Computed values

## HfFeRhIn [F4̄3m]
r²SCAN results
first-neighbor distance r(Fe–In): 2.77 angstrom
first-neighbor distance r(Hf–Fe): 2.77 angstrom

## HfNbAl₆ [P4/mmm]
r²SCAN results
shortest Al–Al distance: 2.74 angstrom
first-neighbor distance r(Hf–Al): 2.74 angstrom
first-neighbor distance r(Nb–Al): 2.74 angstrom

## YBi12O20 [I23]
r²SCAN results
first-neighbor distance r(Bi–O): 2.06 angstrom
first-neighbor distance r(Y–O): 2.18 angstrom

## PbGa2I6 [R3]
r²SCAN+rVV10 results
shortest Ga–Ga distance: 2.39 angstrom
first-neighbor distance r(Ga–I): 2.61 angstrom
first-neighbor distance r(Pb–I): 3.26 angstrom

## Na2Mg2RuH8 [Pbam]
r²SCAN results
first-neighbor distance r(Ru–H): 1.69 angstrom
first-neighbor distance r(Mg–H): 1.91 angstrom
first-neighbor distance r(Na–H): 2.28 angstrom

## monoclinic perovskite lanthanum vanadium trioxide
r²SCAN+U results
first-neighbor distance r(V–O): 1.98 angstrom
first-neighbor distance r(La–O): 2.39 angstrom

## LiPtF₅ [C2/c]
r²SCAN results
first-neighbor distance r(Li–F): 1.85 angstrom
first-neighbor distance r(Pt–F): 1.93 angstrom

## TmNiC₂ [Amm2]
r²SCAN results
shortest C–C distance: 1.37 angstrom
first-neighbor distance r(Ni–C): 1.91 angstrom
first-neighbor distance r(Tm–C): 2.58 angstrom

## Ti₆RhSb₂ [P6̄2m]
r²SCAN results
first-neighbor distance r(Ti–Rh): 2.51 angstrom
first-neighbor distance r(Ti–Sb): 2.82 angstrom

## NdBr2F [R3m]
r²SCAN+rVV10 results
first-neighbor distance r(Nd–F): 2.37 angstrom
first-neighbor distance r(Nd–Br): 3.07 angstrom

## LaAgBr₄ [C2/m]
r²SCAN+rVV10 results
first-neighbor distance r(Ag–Br): 2.88 angstrom
first-neighbor distance r(La–Br): 2.90 angstrom

## Sr4CuAu3 [Pmm2]
r²SCAN results
first-neighbor distance r(Cu–Au): 2.69 angstrom
shortest Au–Au distance: 2.93 angstrom
first-neighbor distance r(Sr–Cu): 3.16 angstrom
first-neighbor distance r(Sr–Au): 3.19 angstrom

## DyTmGeI2 [R3m]
r²SCAN+rVV10 results
first-neighbor distance r(Tm–Ge): 2.84 angstrom
first-neighbor distance r(Dy–Ge): 2.87 angstrom
first-neighbor distance r(Tm–I): 3.11 angstrom
first-neighbor distance r(Dy–I): 3.14 angstrom

## Ba₂IrGa [R3m]
r²SCAN+rVV10 results
first-neighbor distance r(Ir–Ga): 2.53 angstrom
first-neighbor distance r(Ba–Ga): 3.33 angstrom
first-neighbor distance r(Ba–Ir): 3.33 angstrom

## CeMn₂Ge₂ [I4/mmm]
r²SCAN results
first-neighbor distance r(Mn–Ge): 2.54 angstrom
first-neighbor distance r(Ce–Ge): 3.20 angstrom

## CoV₅(PO₄)₆ [P1]
r²SCAN+U results
first-neighbor distance r(P–O): 1.48 angstrom
first-neighbor distance r(V–O): 1.83 angstrom
first-neighbor distance r(Co–O): 1.98 angstrom

## SrNiS₂ [P4/nmm]
r²SCAN results
first-neighbor distance r(Ni–S): 2.28 angstrom
first-neighbor distance r(Sr–S): 2.98 angstrom

## C6H4CuN2O10 [C2/c]
r²SCAN+U+rVV10 results
first-neighbor distance r(O–H): 0.97 angstrom
first-neighbor distance r(O–N): 1.23 angstrom
first-neighbor distance r(C–O): 1.24 angstrom
shortest C–C distance: 1.40 angstrom
first-neighbor distance r(Cu–O): 1.98 angstrom

## LaSnSe [I4/mmm]
r²SCAN+rVV10 results
shortest Sn–Sn distance: 2.97 angstrom
first-neighbor distance r(La–Se): 3.05 angstrom

## Y₅Bi₄P [I4/m]
r²SCAN+rVV10 results
first-neighbor distance r(Y–P): 2.88 angstrom
first-neighbor distance r(Y–Bi): 3.09 angstrom

## YAuSi [P6̄m2]
r²SCAN results
first-neighbor distance r(Au–Si): 2.44 angstrom
first-neighbor distance r(Y–Au): 3.17 angstrom

## La₆InBi₂Te₃ [C2/m]
r²SCAN+rVV10 results
first-neighbor distance r(La–In): 3.21 angstrom
first-neighbor distance r(La–Bi): 3.25 angstrom
first-neighbor distance r(La–Te): 3.28 angstrom

## CeMnIrSi2 [I-4m2]
r²SCAN results
first-neighbor distance r(Ir–Si): 2.45 angstrom
first-neighbor distance r(Mn–Si): 2.45 angstrom
first-neighbor distance r(Ce–Si): 3.11 angstrom

## SrAu3Al3 [P21/m]
r²SCAN results
first-neighbor distance r(Au–Al): 2.51 angstrom
first-neighbor distance r(Sr–Au): 3.16 angstrom